First-principles data

When n-type conduction in eulytite (Bi$_4$Si$_3$O$_{12}$) is calculated with r²SCAN with spin–orbit coupling, the Seebeck coefficient at 600 K (doping 1e+18 per cm³) is -755 μV/K, the Seebeck coefficient at 600 K (doping 1e+19 per cm³) is -556 μV/K, the Seebeck coefficient at 600 K (doping 1e+20 per cm³) is -358 μV/K and the Seebeck coefficient at 600 K (doping 1e+21 per cm³) is -159 μV/K.

When holes in BiNb3O9 (space group P21/m) is calculated with r²SCAN with spin–orbit coupling, the Seebeck coefficient at 600 K (doping 1e+18 per cm³) is 729 μV/K, the Seebeck coefficient at 600 K (doping 1e+19 per cm³) is 531 μV/K, the Seebeck coefficient at 600 K (doping 1e+20 per cm³) is 333 μV/K and the Seebeck coefficient at 600 K (doping 1e+21 per cm³) is 140 μV/K.